{"compound": "TiGeO₄", "space_group": "Cmmm", "system": "wavelength: 589", "method": "HSE06 with independent particles", "HSE06 absorption coefficient at 589 nm [per μm]": 0, "electronic dielectric constant ε_∞ (HSE06, IPA)": 4.55, "Abbe number from the HSE06 band structure": 24.9}